Computed values

PET-OMat-S (machine-learned potential) gives CaMgGe (F-43m) a conventional cell volume (Z = 4) of 313.8 Å³. r2SCAN+rVV10 gives Ti3FeTe6 (#148) a conventional cell volume (hexagonal axes, Z = 3) of 695.1 Å³ and a volume per atom of 23.17 Å³.